First-principles data

| compound | space group | functional | site magnetic moment (max.) [μB] | magnetization [T] |
|---|---|---|---|---|
| Co3MnSe4 | I4/mmm, tetragonal | r2SCAN+rVV10 | 4.23 | 0.00 |